First-principles data

Within DFT (r2SCAN), Na4TiP2O9 [Cmme] is found to have a unit cell volume (64 atoms) of 822.5 Å³.
Ti3Nb2Al2 [#166] was studied in GAM, where its unit-cell volume (hexagonal axes, Z = 3) equals 354.8 Å³ and its volume per atom equals 16.89 Å³.
Within DFT (PBEsol), rock-salt cadmium telluride [#225] is found to have a conventional cell volume (8 atoms) of 212.7 Å³.
Within MS1, SrPtSn2Si [#107] is found to have a cell volume V (10 atoms) of 232.6 Å³ and a volume per atom of 23.26 Å³.
NH4In8(PH4)I10 [#6] was studied in r2SCAN+rVV10, where its volume of the conventional unit cell (Z = 1) equals 777.0 Å³.
Within DFT (PBEsol), LuGeNO2 [#74] is found to have a unit cell volume (Z = 4) of 210.5 Å³.
Au2In2Bi [#156] was studied in SevenNet-l3i5 (machine-learned potential), where its volume of the conventional unit cell (Z = 1) equals 131.1 Å³ and its volume per atom equals 26.23 Å³.
MgPt2 [#62] was studied in HISS, where its unit cell volume equals 182.5 Å³ and its number of formula units Z equals 4.
Mg8Hg16Cd7SnS32 [I-42m] was studied in HSEsol, where its volume of the conventional unit cell (128 atoms) equals 3123 Å³.
CeNi2B2C (cerium nickel borocarbide) [#139] was studied in DFT (PBEsol), where its cell volume V (12 atoms) equals 130.6 Å³.
Pb2HfNbO6 [#123] was studied in DFT (r2SCAN), where its unit-cell volume (10 atoms) equals 137.5 Å³.
Within DFT (r2SCAN), LiScSe2 [#59] is found to have a unit cell volume of 166.3 Å³, a number of formula units Z of 2 and a volume per atom of 20.79 Å³.